Computed values

crystal; symmetry; case; functional; remark; result
BiAl2S4; P4/nnc; Cl on S's site; r²SCAN with HSE06 band edges; further charges may be stable; "ZPL energy for hole capture by the -1 charge state 2.45 eV; relaxation energy E_rel (hole capture, initial charge -1) 1.23 eV; mean phonon energy Eph for capture of a hole by the -1 charge state 20 meV; lower limit on the Huang–Rhys factor for hole capture by a center of charge -1 61.5; ΔEb (classical, nonradiative hole capture, q = -1) 0.30 eV; emission peak energy for radiative hole capture in charge state -1 1.22 eV"
Sr₄Nb₂O₉; #176; manganese incorporated on the niobium sublattice; r²SCAN with HSE06 band edges; -; "zero-phonon transition energy for electron capture by the q = 0 defect 3.64 eV; Franck–Condon shift for electron capture at charge 0 1.00 eV; mean energy of the phonons coupled to electron capture by a center of charge 0 68 meV; Huang–Rhys factor (lower bound) for electron capture in the 0 charge state 14.7; classical electron capture barrier for charge state 0 1.75 eV; peak emission energy Eem for electron capture at charge 0 (if radiative) 2.64 eV"
cristobalite-type boron arsenate; -; fluorine incorporated on the oxygen sublattice; r²SCAN with HSE06 band edges; further charges may be stable; "ZPL energy for hole capture by the -1 charge state 3.88 eV; relaxation energy E_rel (hole capture, initial charge -1) 1.22 eV; mean phonon energy Eph for capture of a hole by the -1 charge state 86 meV; lower limit on the Huang–Rhys factor for hole capture by a center of charge -1 14.2; ΔEb (classical, nonradiative hole capture, q = -1) 1.44 eV; emission peak energy for radiative hole capture in charge state -1 2.65 eV"
chalcopyrite MgSnSb₂; -; interstitial tin; r²SCAN+rVV10 with HSE06 band edges; further charges may be stable; "zero-phonon transition energy for electron capture by the q = +2 defect 0.53 eV; Franck–Condon shift for electron capture at charge +2 0.20 eV; peak emission energy Eem for electron capture at charge +2 (if radiative) 0.33 eV; emission FWHM at 300 K for electron capture in charge state +2 0.24 eV"
ZnP₂S₆; #15; interstitial zinc; r²SCAN with HSE06 band edges; further charges may be stable; "zero-phonon transition energy for electron capture by the q = +1 defect 1.63 eV; Franck–Condon shift for electron capture at charge +1 0.69 eV; mean energy of the phonons coupled to electron capture by a center of charge +1 35 meV; Huang–Rhys factor (lower bound) for electron capture in the +1 charge state 19.6; classical electron capture barrier for charge state +1 0.33 eV; peak emission energy Eem for electron capture at charge +1 (if radiative) 0.94 eV"
bismuth(III) selenite; #14; chlorine incorporated on the oxygen sublattice, site 4e at 0.06 0.05 0.43; r²SCAN with HSE06 band edges; -; "ZPL energy for hole capture by the 0 charge state 2.53 eV; relaxation energy E_rel (hole capture, initial charge 0) 1.28 eV; mean phonon energy Eph for capture of a hole by the 0 charge state 41 meV; ΔEb (classical, nonradiative hole capture, q = 0) 0.30 eV; emission peak energy for radiative hole capture in charge state 0 1.25 eV; PL band width W(300 K) for hole capture by the 0 state 0.66 eV"
Lu2Si2O7; C2/m; Al on Si's site; HSE06; -; "zero-phonon transition energy for electron capture by the q = 0 defect 5.32 eV; Franck–Condon shift for electron capture at charge 0 1.31 eV; mean energy of the phonons coupled to electron capture by a center of charge 0 63 meV; Huang–Rhys factor (lower bound) for electron capture in the 0 charge state 20.9; classical electron capture barrier for charge state 0 3.09 eV; peak emission energy Eem for electron capture at charge 0 (if radiative) 4.02 eV"
C₁₂H₁₆CaK₂N₁₂O₁₆; #12; calcium-on-potassium antisite defect; r²SCAN+rVV10 with HSE06 band edges; further charges may be stable; "ZPL energy for hole capture by the 0 charge state 4.61 eV; relaxation energy E_rel (hole capture, initial charge 0) 1.87 eV; mean phonon energy Eph for capture of a hole by the 0 charge state 119 meV; lower limit on the Huang–Rhys factor for hole capture by a center of charge 0 15.7; ΔEb (classical, nonradiative hole capture, q = 0) 1.00 eV; emission peak energy for radiative hole capture in charge state 0 2.74 eV"
lead titanium oxide; #15; fluorine incorporated on the oxygen sublattice, site 8f at 0.14 0.22 0.85; r²SCAN with HSE06 band edges; further charges may be stable; "ZPL energy for hole capture by the 0 charge state 3.12 eV; relaxation energy E_rel (hole capture, initial charge 0) 0.86 eV; mean phonon energy Eph for capture of a hole by the 0 charge state 66 meV; lower limit on the Huang–Rhys factor for hole capture by a center of charge 0 12.9; ΔEb (classical, nonradiative hole capture, q = 0) 1.48 eV; emission peak energy for radiative hole capture in charge state 0 2.26 eV"
parawollastonite (CaSiO3); P21/c; C on O's site, site 4e at 0.27 0.12 0.39; r²SCAN with HSE06 band edges; -; "ZPL energy for hole capture by the -1 charge state 3.86 eV; relaxation energy E_rel (hole capture, initial charge -1) 1.27 eV; mean phonon energy Eph for capture of a hole by the -1 charge state 70 meV; lower limit on the Huang–Rhys factor for hole capture by a center of charge -1 18.1; ΔEb (classical, nonradiative hole capture, q = -1) 1.31 eV; emission peak energy for radiative hole capture in charge state -1 2.59 eV"
BaSr₂MgSi₂O₈; #164; nitrogen incorporated on the oxygen sublattice, site 6i at 0.18 0.82 0.68; r²SCAN with HSE06 band edges; -; "zero-phonon transition energy for electron capture by the q = 0 defect 4.16 eV; Franck–Condon shift for electron capture at charge 0 1.32 eV; mean energy of the phonons coupled to electron capture by a center of charge 0 71 meV; Huang–Rhys factor (lower bound) for electron capture in the 0 charge state 18.6; peak emission energy Eem for electron capture at charge 0 (if radiative) 2.84 eV"
lutetium orthotantalate; #88; oxygen vacancy; r²SCAN with HSE06 band edges; further charges may be stable; "ZPL energy for hole capture by the +1 charge state 3.55 eV; relaxation energy E_rel (hole capture, initial charge +1) 1.30 eV; mean phonon energy Eph for capture of a hole by the +1 charge state 47 meV; lower limit on the Huang–Rhys factor for hole capture by a center of charge +1 28.0; ΔEb (classical, nonradiative hole capture, q = +1) 0.97 eV; emission peak energy for radiative hole capture in charge state +1 2.25 eV"
strontium orthogermanate; #70; interstitial oxygen; r²SCAN with HSE06 band edges; -; "ZPL energy for hole capture by the -1 charge state 2.70 eV; relaxation energy E_rel (hole capture, initial charge -1) 2.06 eV"
cubic diamond (carbon); -; substitutional bismuth; r²SCAN with HSE06 band edges; -; "ZPL energy for hole capture by the 0 charge state 4.39 eV; relaxation energy E_rel (hole capture, initial charge 0) 0.21 eV; mean phonon energy Eph for capture of a hole by the 0 charge state 135 meV; emission peak energy for radiative hole capture in charge state 0 4.18 eV"
ZnWN₂; #194; interstitial tungsten; r²SCAN with HSE06 band edges; further charges may be stable; "ZPL energy for hole capture by the +1 charge state 0.55 eV; relaxation energy E_rel (hole capture, initial charge +1) 0.16 eV; mean phonon energy Eph for capture of a hole by the +1 charge state 69 meV; lower limit on the Huang–Rhys factor for hole capture by a center of charge +1 2.2; ΔEb (classical, nonradiative hole capture, q = +1) 0.25 eV; emission peak energy for radiative hole capture in charge state +1 0.40 eV"
silver fluorophosphate; #15; chlorine incorporated on the oxygen sublattice, site 8f at 0.15 0.15 0.11; r²SCAN with HSE06 band edges; -; "ZPL energy for hole capture by the -1 charge state 1.73 eV; relaxation energy E_rel (hole capture, initial charge -1) 0.54 eV; mean phonon energy Eph for capture of a hole by the -1 charge state 46 meV; ΔEb (classical, nonradiative hole capture, q = -1) 0.65 eV; emission peak energy for radiative hole capture in charge state -1 1.19 eV; PL band width W(300 K) for hole capture by the -1 state 0.44 eV"
Ba₂InO₃F; #129; samarium incorporated on the indium sublattice; r²SCAN with HSE06 band edges; -; "zero-phonon transition energy for electron capture by the q = +1 defect 3.42 eV; Franck–Condon shift for electron capture at charge +1 0.95 eV; mean energy of the phonons coupled to electron capture by a center of charge +1 43 meV; Huang–Rhys factor (lower bound) for electron capture in the +1 charge state 21.8; classical electron capture barrier for charge state +1 1.61 eV; peak emission energy Eem for electron capture at charge +1 (if radiative) 2.47 eV"
Hg₃CdS₄; #31; sulfur-on-mercury antisite defect, site 4b at 0.25 0.33 0.5; r²SCAN+rVV10 with HSE06 band edges; further charges may be stable; "ZPL energy for hole capture by the 0 charge state 0.56 eV; relaxation energy E_rel (hole capture, initial charge 0) 0.40 eV; mean phonon energy Eph for capture of a hole by the 0 charge state 17 meV; ΔEb (classical, nonradiative hole capture, q = 0) 0.02 eV"
Na₆MgS₄; #186; phosphorus incorporated on the sulfur sublattice, site 2b at 1/3 2/3 0.06; r²SCAN with HSE06 band edges; -; "ZPL energy for hole capture by the -1 charge state 1.88 eV; relaxation energy E_rel (hole capture, initial charge -1) 0.64 eV; mean phonon energy Eph for capture of a hole by the -1 charge state 32 meV; lower limit on the Huang–Rhys factor for hole capture by a center of charge -1 20.1; ΔEb (classical, nonradiative hole capture, q = -1) 0.60 eV; emission peak energy for radiative hole capture in charge state -1 1.24 eV"
calcium gallium sulfide; #70; magnesium incorporated on the gallium sublattice, site 32h at 0.09 0.3 0.25; r²SCAN with HSE06 band edges; further charges may be stable; "zero-phonon transition energy for electron capture by the q = 0 defect 3.30 eV; Franck–Condon shift for electron capture at charge 0 0.63 eV; mean energy of the phonons coupled to electron capture by a center of charge 0 33 meV; Huang–Rhys factor (lower bound) for electron capture in the 0 charge state 19.2; classical electron capture barrier for charge state 0 2.82 eV; peak emission energy Eem for electron capture at charge 0 (if radiative) 2.67 eV"
Li₂PdO₂; #71; oxygen vacancy; r²SCAN with HSE06 band edges; further charges may be stable; "ZPL energy for hole capture by the -1 charge state 2.45 eV; relaxation energy E_rel (hole capture, initial charge -1) 0.68 eV; mean phonon energy Eph for capture of a hole by the -1 charge state 56 meV; lower limit on the Huang–Rhys factor for hole capture by a center of charge -1 12.3; ΔEb (classical, nonradiative hole capture, q = -1) 1.14 eV; emission peak energy for radiative hole capture in charge state -1 1.77 eV"
diyttrium tricarbonate; #199; chlorine incorporated on the oxygen sublattice, site 12b at 0.48 0 0.25; r²SCAN with HSE06 band edges; further charges may be stable; "ZPL energy for hole capture by the 0 charge state 4.21 eV; relaxation energy E_rel (hole capture, initial charge 0) 2.72 eV; mean phonon energy Eph for capture of a hole by the 0 charge state 73 meV; lower limit on the Huang–Rhys factor for hole capture by a center of charge 0 37.5; ΔEb (classical, nonradiative hole capture, q = 0) 0.20 eV; emission peak energy for radiative hole capture in charge state 0 1.49 eV"
gamma-tellurium(IV) oxide; -; tin incorporated on the tellurium sublattice; r²SCAN with HSE06 band edges; further charges may be stable; "ZPL energy for hole capture by the -1 charge state 2.13 eV; relaxation energy E_rel (hole capture, initial charge -1) 1.19 eV; mean phonon energy Eph for capture of a hole by the -1 charge state 40 meV; ΔEb (classical, nonradiative hole capture, q = -1) 0.19 eV; emission peak energy for radiative hole capture in charge state -1 0.95 eV; PL band width W(300 K) for hole capture by the -1 state 0.64 eV"
molybdenum sulfoselenide; #164; molybdenum vacancy; r²SCAN+rVV10 with HSE06 band edges; -; "ZPL energy for hole capture by the -2 charge state 0.86 eV; relaxation energy E_rel (hole capture, initial charge -2) 0.09 eV; mean phonon energy Eph for capture of a hole by the -2 charge state 18 meV; lower limit on the Huang–Rhys factor for hole capture by a center of charge -2 5.1; ΔEb (classical, nonradiative hole capture, q = -2) 1.56 eV; emission peak energy for radiative hole capture in charge state -2 0.76 eV"
Zn₂TeSe; #122; fluorine incorporated on the selenium sublattice; r²SCAN+rVV10 with HSE06 band edges; -; "zero-phonon transition energy for electron capture by the q = 0 defect 1.28 eV; Franck–Condon shift for electron capture at charge 0 0.96 eV; mean energy of the phonons coupled to electron capture by a center of charge 0 15 meV; Huang–Rhys factor (lower bound) for electron capture in the 0 charge state 65.8; classical electron capture barrier for charge state 0 0.03 eV"
Y₂OS₂; #14; magnesium incorporated on the yttrium sublattice, site 4e at 0.08 0.14 0.32; r²SCAN with HSE06 band edges; further charges may be stable; "zero-phonon transition energy for electron capture by the q = 0 defect 3.14 eV; Franck–Condon shift for electron capture at charge 0 0.78 eV; mean energy of the phonons coupled to electron capture by a center of charge 0 31 meV; Huang–Rhys factor (lower bound) for electron capture in the 0 charge state 25.3; classical electron capture barrier for charge state 0 1.77 eV; peak emission energy Eem for electron capture at charge 0 (if radiative) 2.35 eV"
CsTmZnTe₃; #63; zinc vacancy; r²SCAN+rVV10 with HSE06 band edges; further charges may be stable; "zero-phonon transition energy for electron capture by the q = -1 defect 1.42 eV; Franck–Condon shift for electron capture at charge -1 0.47 eV; mean energy of the phonons coupled to electron capture by a center of charge -1 11 meV; Huang–Rhys factor (lower bound) for electron capture in the -1 charge state 42.3; classical electron capture barrier for charge state -1 0.47 eV; peak emission energy Eem for electron capture at charge -1 (if radiative) 0.94 eV"
Tl₃Cu₃Ta₂S₈; #5; magnesium incorporated on the copper sublattice, site 4c at 0.13 0.25 0.68; r²SCAN+rVV10 with HSE06 band edges; further charges may be stable; "ZPL energy for hole capture by the 0 charge state 2.12 eV; relaxation energy E_rel (hole capture, initial charge 0) 0.36 eV; mean phonon energy Eph for capture of a hole by the 0 charge state 32 meV; ΔEb (classical, nonradiative hole capture, q = 0) 2.14 eV; emission peak energy for radiative hole capture in charge state 0 1.76 eV; PL band width W(300 K) for hole capture by the 0 state 0.34 eV"
Cs₃ZnH₅; #140; barium incorporated on the cesium sublattice, site 8h at 0.18 0.68 0; r²SCAN with HSE06 band edges; further charges may be stable; "ZPL energy for hole capture by the 0 charge state 2.91 eV; relaxation energy E_rel (hole capture, initial charge 0) 0.54 eV; mean phonon energy Eph for capture of a hole by the 0 charge state 83 meV; ΔEb (classical, nonradiative hole capture, q = 0) 2.59 eV; emission peak energy for radiative hole capture in charge state 0 2.37 eV; PL band width W(300 K) for hole capture by the 0 state 0.52 eV"
KLiYF5; P21/c; F vacancy, site 4e at 0.04 0.51 0.82; r²SCAN with HSE06 band edges; -; "ZPL energy for hole capture by the 0 charge state 7.37 eV; relaxation energy E_rel (hole capture, initial charge 0) 1.78 eV; mean phonon energy Eph for capture of a hole by the 0 charge state 38 meV; lower limit on the Huang–Rhys factor for hole capture by a center of charge 0 46.3; ΔEb (classical, nonradiative hole capture, q = 0) 4.39 eV; emission peak energy for radiative hole capture in charge state 0 5.59 eV"
barium zinc niobium oxide; #164; nitrogen incorporated on the oxygen sublattice, site 6i at 0.17 0.83 0.68; r²SCAN with HSE06 band edges; further charges may be stable; "zero-phonon transition energy for electron capture by the q = 0 defect 2.68 eV; Franck–Condon shift for electron capture at charge 0 1.30 eV; mean energy of the phonons coupled to electron capture by a center of charge 0 58 meV; Huang–Rhys factor (lower bound) for electron capture in the 0 charge state 22.5; classical electron capture barrier for charge state 0 0.37 eV; peak emission energy Eem for electron capture at charge 0 (if radiative) 1.38 eV"
Sr7GeN6; Pbcn; Sr vacancy, site 8d at 0.04 0.24 0.52; r²SCAN with HSE06 band edges; -; "zero-phonon transition energy for electron capture by the q = -1 defect 1.15 eV; Franck–Condon shift for electron capture at charge -1 0.37 eV; mean energy of the phonons coupled to electron capture by a center of charge -1 45 meV; Huang–Rhys factor (lower bound) for electron capture in the -1 charge state 8.3; classical electron capture barrier for charge state -1 0.40 eV; peak emission energy Eem for electron capture at charge -1 (if radiative) 0.77 eV"